ZrTa2Mn3 in P4/mmm by r2SCAN → mean imaginary dielectric constant ε₂ due to interband transitions at wavelengths of 800 to 2500 nm 19
SrWN3 in P1 by r2SCAN+rVV10 → D_calc 7.35 g/cm³, signed distance to the hull of all other phases (positive above) 56 meV atom⁻¹, cohesion energy 5.82 eV/atom
InP0.6875Sb0.3125/AlAs0.125P0.375Sb0.5 on InP(001) by HSE06+SOC → CBM of the second layer relative to the first layer 0.420 eV, VBM of the first layer relative to the second layer 0.438 eV, computed band gap of the second layer 1.43 eV
Ni3In2O6 in C2/m by r2SCAN+U → volume 11.2 Å³/atom
LiYb(CO3)2 in C2/c by r2SCAN → ΔHf -2.17 eV/atom
CaPd2As2 in P4/mmm by r2SCAN → plasma frequency ωp 4.71 eV, root-mean-square Fermi velocity 7.50 ×10⁵ m/s, ρ0 × λ 17.6 ×10⁻¹⁶ Ω m², lowest plasma frequency ωp 4.65 eV, maximum Drude plasma frequency 4.84 eV, electrical resistivity times electron mean free path (ρ·λ) for transport along the best axis 16.1 ×10⁻¹⁶ Ω m²
SnTiS2Se2 in P-1 by r2SCAN+D3(BJ) → D_calc 4.647 g/cm³, average nearest-neighbour interatomic distance 2.534 Å, unit cell dimension a 3.603 Å, b lattice parameter 6.402 Å, unit-cell parameter c 7.033 Å, avg. NN distance at the Ti site (6 neighbors) 2.508 Å
MgAs2O6 in P-31m, -2.4% uniaxial deformation along [11-20] by r2SCAN → min. optical phonon freq. at Γ (imag. as negative) 196.3 1/cm
CaRu2P2 in I4/mmm by r2SCAN+SOC (remark: The undoped crystal's own electrons and holes change the coefficient by 10 μV/K or more up to 10²¹ per cm³ at 300 K, up to 10²¹ at 600 K and up to 10²¹ at 900 K, and the second set's often at heavier doping and lower temperature too. Those values, of which some even have their sign reversed, hang on the overlap, and on giving electrons and holes the same relaxation time. r2SCAN can close a real gap. HSE06 gives these bands no gap) → intrinsic σ/τ along the a axis at 300 K 300 ×10¹⁸ per Ω m s, intrinsic σ/τ along the a axis at 600 K 300 ×10¹⁸ per Ω m s, intrinsic σ/τ along the a axis at 900 K 300 ×10¹⁸ per Ω m s, intrinsic electrical conductivity in the c direction divided by the relaxation time at 300 K 470 ×10¹⁸ per Ω m s, intrinsic electrical conductivity in the c direction divided by the relaxation time at 600 K 470 ×10¹⁸ per Ω m s, intrinsic electrical conductivity in the c direction divided by the relaxation time at 900 K 470 ×10¹⁸ per Ω m s
Mg14CrVO16 in P4/mmm by r2SCAN → mean-field estimate of the ordering temperature 216 K, Weiss temperature -165 K, bandwidth of spin-wave excitations 38 meV, maximum magnon velocity v_max 15 km s⁻¹
α-B2O3 by r2SCAN → effective mass of electrons in the (001) plane 2.0 m_0, me*[001] 2.7 m_0
Bi2S3 in R-3m, conduction electrons by r2SCAN+SOC (remark: The undoped crystal's own electrons and holes change the coefficient by 10 μV/K or more up to 10¹⁸ per cm³ at 600 K and up to 10¹⁹ at 900 K, and the second set's often at heavier doping and lower temperature too. Those values hang on the gap, and on giving electrons and holes the same relaxation time. r2SCAN usually makes a gap too narrow. HSE06 gives these bands a gap of 0.61 eV) → thermoelectric power at 900 K and a carrier density of 1e+18 cm⁻³ -110 uV/K, thermoelectric power at 900 K and a carrier density of 1e+19 cm⁻³ -208 uV/K, thermoelectric power at 900 K and a carrier density of 1e+20 cm⁻³ -139 uV/K
amorphous Si0.64Sc0.27Sr0.09O1.04N0.49 by a learned potential → mass density ρm 3.117 g/cm³, number density 77.217 atoms/nm³, coordination number averaged over all cations 4.728
Ti3Sb on 4H-SiC(0001) by r2SCAN → interface energy per unit area 0.97 J/m^2
Ni3Ga2Al in P4/mmm by r2SCAN → mean imaginary dielectric constant ε₂ due to interband transitions at wavelengths of 800 to 2500 nm 3.6
Sc4Au3Sn in R-3m by r2SCAN → Sc 3d partial density of states at the Fermi level per eV per Sc atom 0.65, Au 5d partial density of states at the Fermi level per eV per Au atom 0.075, Sn 5s partial density of states at the Fermi level per eV per Sn atom 0.011, Sn 5p partial density of states at the Fermi level per eV per Sn atom 0.23